Ti2VFe (P4/mmm), Ta substituting for V, 1 in 8
functional: r2SCAN
substitution energy: -0.02 eV

YSc₃Pd₈Cu₄ (Immm, No. 71)
functional: SevenNet-l3i5 (machine-learned potential)
volume: 16.1 Å³/atom

Bi2MnPd3O8 (P-1)
functional: HSE06
calculated band gap: 0.00 eV

BaCmF₅ (C2/c, No. 15)
functional: r2SCAN
energy above hull: 20 meV/atom
cohesive energy: 5.70 eV/atom
density: 7.16 g/cm³
net moment: 0.00 μB per formula unit
formation energy with spin-orbit coupling: -4.225 eV/atom

SrNiIrAl₅ (Imm2, No. 44)
functional: r2SCAN
formation energy: -0.62 eV/atom

SnB₂O₃F₂ (P31m, No. 157), Si_B, at the allowed chemical potentials that minimize its formation energy
functional: r2SCAN+rVV10 with HSE06 band edges
remark: further charges may be stable
formation energy with Fermi level in mid gap: 1.43 eV

HoPSe₄ (P-1, No. 2)
functional: r2SCAN+rVV10
formation energy: -0.98 eV/atom

(011) Sc₂TeS₂ surface (Immm, No. 71)
functional: r2SCAN+rVV10
surface energy: 0.51 J/m2

Ca3As2 (R-3c)
functional: r2SCAN+rVV10
volume: 30.7 Å³/atom

Nb3W2B6 (Cmmm)
functional: r2SCAN
calculated band gap: 0.00 eV

Sr₂SeF₂ (I4/mmm, No. 139)
functional: r2SCAN
distance to the next valence band: 0.08 eV

BaSr2SbN (P4/mmm)
functional: r2SCAN+rVV10
mean Bader charge (Ba): 1.23 e
mean Bader charge (Sr): 1.38 e
mean Bader charge (Sb): -2.01 e
mean Bader charge (N): -1.98 e

Cu₃V₄O₁₂ (Im-3, No. 204)
functional: r2SCAN+U
formation energy: -1.84 eV/atom

CaIn₂F₆ (C2/c, No. 15)
functional: r2SCAN
quadrupole coupling size (In): 361 MHz
highest NQR line (In): 59.6 MHz

InAlNbSe₅ (P1, No. 1)
functional: r2SCAN+rVV10
largest atomic moment: 0.50 μB
magnetisation: 0.00 T
lead of parallel spins over the best other order: -14 meV per magnetic atom

MoNi5 (Cmmm)
functional: HSE06
lowest optical phonon at the zone centre (negative if imaginary): 158.6 cm⁻¹

C₈H₈N₄O₂ (P-1, No. 2)
functional: r2SCAN+rVV10
electrons per atom (filled shells, C 2p): 2.6
band centre from the valence band top (filled shells, C 2p): -5.41 eV
electrons per atom (filled shells, H 1s): 0.6
band centre from the valence band top (filled shells, H 1s): -7.02 eV
electrons per atom (filled shells, O 2p): 4.7
band centre from the valence band top (filled shells, O 2p): -4.86 eV

Al₅Ge (Cmmm, No. 65)
functional: r2SCAN
absorption of a small sphere in water (400 to 700 nm): 2.4 μm²/μm³
absorption of a small sphere in water (700 to 1350 nm): 0.88 μm²/μm³

Ge(SeO₃)₂ (Pa-3, No. 205), Cl_O
functional: r2SCAN with HSE06 band edges
emission width at 300 K (hole capture at charge 0): 0.67 eV

BaPtZn₂ (R-3m, No. 166)
functional: r2SCAN
absorption of a small sphere in water (400 to 700 nm): 26 μm²/μm³
absorption of a small sphere in water (700 to 1350 nm): 5.9 μm²/μm³

K₂MgHf₂Se₆ (C2/m, No. 12)
functional: r2SCAN+rVV10
electron density of states mass: 1.8 m_e
effective density of conduction states at 300 K: 5.9e+19 per cm³
distance to the next conduction band: 0.22 eV
hole mass: 0.64 m_e
hole density of states mass: 1.7 m_e
effective density of valence states at 300 K: 5.4e+19 per cm³

rutile titania (P4₂/mnm, No. 136), N_O, at the allowed chemical potentials that minimize its formation energy
functional: r2SCAN with HSE06 band edges
remark: further charges may be stable
formation energy with Fermi level at valence band top (charge +3): -1.48 eV
formation energy with Fermi level at valence band top (charge +2): 0.03 eV
formation energy with Fermi level at valence band top (charge +1): 1.47 eV
formation energy with Fermi level at valence band top (charge 0): 2.42 eV
formation energy with Fermi level at valence band top (charge -1): 3.66 eV

ZrNbAu₂Ge₄ (P4mm, No. 99)
functional: r2SCAN
interband ε2 (0.5 eV): 27
interband ε2 (0.75 eV): 35
interband ε2 (1 eV): 40
interband ε2 (1.25 eV): 44
interband ε2 (1.5 eV): 37
interband ε2 (2 eV): 33

Ti₂Mn₂VNiAl₂ (P-4m2, No. 115)
functional: PBEsol+DMFT
calculated band gap: 0.00 eV